Simulation summary

| compound | theory | result |
|---|---|---|
| cubic PtSn2 (110)/perovskite GdGaO3 (001) junction | r2SCAN+rVV10 | shortest interatomic distance across the interface 2.16 Å; interface dipole potential 0.58 eV |
| cubic FeRh (100)/cubic Mg3NF3 (100) junction | r2SCAN+rVV10 | shortest interatomic distance across the interface 2.18 Å; interface dipole potential 1.17 eV |
| orthorhombic Ru2Si (001)/tetragonal SrTiN2 (001) junction | r2SCAN+rVV10 | shortest interatomic distance across the interface 1.87 Å; interface dipole potential 3.34 eV |
| tetragonal Zr3Si (100)/tetragonal BaTiO3 (100) junction | r2SCAN+rVV10 | shortest interatomic distance across the interface 2.16 Å; interface dipole potential -0.65 eV |
| rhombohedral PdCoO2 (0001)/post-perovskite CaPtO3 (110) junction | r2SCAN+rVV10 | shortest interatomic distance across the interface 1.91 Å; interface dipole potential -0.840 eV |
| monoclinic TaS3 (10-1)/orthorhombic Ba2ZnSb2 (010) junction | r2SCAN+rVV10 | shortest interatomic distance across the interface 2.64 Å; interface dipole potential 1.85 eV |
| fcc Pt (111)/zircon-type CaCrO4 (100) junction | r2SCAN+rVV10 | shortest interatomic distance across the interface 2.07 Å; interface dipole potential 0.334 eV |
| monoclinic TiO (20-1)/orthorhombic Rb2P3 (111) junction | r2SCAN+rVV10 | shortest interatomic distance across the interface 2.58 Å; interface dipole potential 0.62 eV |
| I-42d MgGeP2(001) on F-43m ZnSe(100) | r2SCAN+rVV10 | shortest interatomic distance across the interface 2.31 Å |
| Fm-3m ZrB12(100) on I41/amd TiO2(112) | r2SCAN+rVV10 | shortest interatomic distance across the interface 1.46 Å; interface dipole potential -1.18 eV |